r²SCAN gives La<sub>2</sub>Zn<sub>2</sub>Sn (Cmmm) a resistivity times mean free path along worst axis of 20.6 ×10⁻¹⁶ Ω m².
r²SCAN predicts that Ca2Rh3PdAs4 (P-4m2) has a states at the Fermi level of 0.58 per eV per atom.
r²SCAN gives Y<sub>2</sub>AlGe<sub>2</sub> (Immm) a plasma frequency of 4.22 eV, a rms Fermi velocity of 5.43 ×10⁵ m/s, a resistivity times mean free path of 16.3 ×10⁻¹⁶ Ω m², a lowest plasma frequency of 3.23 eV, a highest plasma frequency of 5.35 eV and a resistivity times mean free path along best axis of 11.2 ×10⁻¹⁶ Ω m².
r²SCAN predicts that Li2CaGd3Ru2O12 (P1) (remark: the magnetic order is undecided) has a largest atomic moment of 6.86 μB, a magnetisation of 0.00 T and a lead of parallel spins over the best other order of -1 meV per magnetic atom.
r2SCAN with HSE06 band edges predicts that a Mn-on-Si substitution in Si<sub>5</sub>O(PO<sub>4</sub>)<sub>6</sub> (silicon oxide phosphate) (R-3) (site 6c at 0 0 0.43, in the growth that favours it most) (remark: further charges may be stable) has a formation energy with Fermi level at valence band top (charge 0) of 2.22 eV, a formation energy with Fermi level at valence band top (charge -1) of 4.85 eV, a formation energy with Fermi level at valence band top (charge -2) of 9.40 eV and a formation energy with Fermi level at valence band top (charge -3) of 18.09 eV.
r²SCAN gives Y<sub>2</sub>RhB<sub>10</sub> (Pbam) an elastic constant (C11) of 350 GPa, an elastic constant (C12) of 183 GPa, an elastic constant (C13) of 59.2 GPa, an elastic constant (C22) of 353 GPa, an elastic constant (C23) of 53.9 GPa and an elastic constant (C33) of 461 GPa.
r2SCAN+rVV10 with HSE06 band edges gives a H-on-S substitution in 2H-tungsten disulfide (P6<sub>3</sub>/mmc) a transition level above valence band (+1/0) of 0.34 eV, a transition level below conduction band (+1/0) of 1.24 eV, a transition level above valence band (0/-1) of 1.01 eV and a transition level below conduction band (0/-1) of 0.56 eV.
r2SCAN + SOC gives n-type conduction in Al<sub>2</sub>(CN<sub>2</sub>)<sub>3</sub> (R-3c) a highest power factor over relaxation time (300 K) of 4.3 ×10¹⁰ W/(m K² s), a highest power factor over relaxation time (600 K) of 12 ×10¹⁰ W/(m K² s) and a highest power factor over relaxation time (900 K) of 24 ×10¹⁰ W/(m K² s).
r²SCAN predicts that Co<sub>3</sub>Ni (Fm-3m) has a volume of 10.9 Å³ per atom.
r²SCAN predicts that Rh<sub>5</sub>PdGa<sub>4</sub> (P4/mmm) has a resistivity times mean free path along worst axis of 37.7 ×10⁻¹⁶ Ω m².
r2SCAN with HSE06 band edges gives a F monovacancy in SrSF (Cmce) a unpaired electrons (charge +1) of 0.00, a unpaired electrons (charge -1) of 0.00, a unpaired electrons (charge -2) of 1 and a unpaired electrons (charge -3) of 0.00.
r2SCAN+rVV10 gives tetragonal CuGaS<sub>2</sub>(110) covered by rhombohedral Sr<sub>2</sub>NBr(10-11) a work of separation of 0.477 J/m², a shortest distance across of 2.40 Å and an interface dipole of -0.662 eV.
PBEsol+SOC predicts that In<sub>2</sub>PbFeCl<sub>6</sub> (R-3) has a net moment of 0.40 μB per atom.
r2SCAN+rVV10 predicts that Rb<sub>6</sub>BrCl<sub>5</sub> (C2/m) has an energy above hull of 7 meV/atom, a cohesive energy of 3.31 eV/atom and a density of 2.97 g/cm³.
r²SCAN gives ScTe<sub>4</sub> (P4/mcc) a plasma energy of 3.0 eV, a root mean square Fermi speed of 0.53 ×10⁶ m/s, a states of both spins at Fermi level of 0.40 per eV per atom, an electron phonon coupling lambda of 0.64, a transport electron phonon coupling of 0.65 and a phonon energy below which half of the transport coupling lies of 9.7 meV.
r²SCAN predicts that Ni<sub>2</sub>RuZnC (P4/mmm) has a unscreened plasma energy of free electrons of 1.89 eV, a least unscreened plasma energy over polarisations of 1.77 eV, a lowest plasmon of 16.46 eV, a plasmonic quality −ε1/ε2 at 633 nm of 0.12, a sunlight absorbed by an opaque piece of 44 % and a daylight through a 10 nm film of 25 %.